First-principles data

DFT (r2SCAN) gives Ca2ScVO6 (P21/c) an average self-force constant of Ca of 117 N/m, an average self-force constant of Sc of 263 N/m, an average self-force constant of V of 342 N/m and an average self-force constant of O of 182 N/m.